Q: What does r2SCAN+U give for triclinic Cr2Ti7O17 [P-1, no. 2]?
A: The magnetization M is 0.00 μ_B/atom.

Q: What does DFT-r2SCAN give for hexagonal PtNi5 [P-6m2, no. 187] (-1.5% biaxial strain in the (0001) plane)?
A: The magnetization M is 0.68 μ_B/atom.